Simulation summary

Task: estimate the r²SCAN+rVV10 result for monoclinic Sn₃SiO₅ (No. 5).
Answer: unit cell volume (144 atoms) 2261 Å³